Computed values

r2SCAN+D3(BJ) gives Sr4CaHg [P4/mmm] a unit cell volume (6 atoms) of 266.0 Å³. LDA gives KTlH2I4 [I422] a unit-cell volume (16 atoms) of 481.2 Å³ and a volume per atom of 30.08 Å³. LDA predicts that ordered Sn0.5Ge0.5Se0.5Te0.5 [Pm] has a unit cell volume of 204.9 Å³ and a number of atoms in the cell of 8. PBE gives Ba2TiSnSe6 [P4/mmm] a cell volume V of 294.1 Å³ and a number of formula units Z of 1.